{"compound": "Cu2Ga2Te3S", "space_group": "C2, #5", "system": "ruthenium substituting for copper (Ru_Cu)", "method": "the study of a defect (r2SCAN+rVV10, along one configuration coordinate)", "width of the defect's emission band at half its height, at 300 K [eV]": 0.25, "defect's Huang-Rhys factor": 17.0}